Computed values

Formula; Symmetry; Case; Functional; Result; experiment
orthorhombic ordered Sn0.625Si0.375; Amm2, orthorhombic; -; DFT (PBEsol); lowest q = 0 optical phonon frequency ν_opt (minus sign if imaginary) 30.25 cm^-1; -
monoclinic zirconium trisulfide; P21/m, monoclinic; -; r²SCAN+D3(BJ); lowest q = 0 optical phonon frequency ν_opt (minus sign if imaginary) 83.36 cm^-1; -
monoclinic scandium(III) oxide; C2/m, monoclinic; -; r2SCAN meta-GGA; "lowest q = 0 optical phonon frequency ν_opt (minus sign if imaginary) 104.3 cm^-1; average high-frequency dielectric constant 4.277; mean long-wavelength refractive index 2.068"; "Sc2O3 (Ia-3): electronic permittivity 4 (square of refractive index); Sc2O3 (phase not stated): refractive index 1.994 (at 589 nm, only one index listed)"
KCs2P; Fm-3m; -; PET-OMat-S+D3(BJ) (machine-learned potential); lowest q = 0 optical phonon frequency ν_opt (minus sign if imaginary) 65.68 cm^-1; -
Ruddlesden-Popper Ba2RuO4; -; -; HSE06 hybrid DFT; lowest q = 0 optical phonon frequency ν_opt (minus sign if imaginary) 95.64 cm^-1; -
tetragonal ordered CuGa0.5Al0.5Se2; I-4, tetragonal; +5.4% [110]/[001] shear strain; DFT (PBEsol); lowest q = 0 optical phonon frequency ν_opt (minus sign if imaginary) 61.91 cm^-1; -
rhombohedral ordered Mg0.4Zn0.6S0.4Te0.6; R3m, rhombohedral; -; DFT (PBEsol); lowest q = 0 optical phonon frequency ν_opt (minus sign if imaginary) 25.73 cm^-1; -
orthorhombic ordered Mo1.5W0.5N; Pmm2, orthorhombic; +2% strain applied along the [001] axis; r2SCAN meta-GGA; lowest q = 0 optical phonon frequency ν_opt (minus sign if imaginary) 125.4 cm^-1; -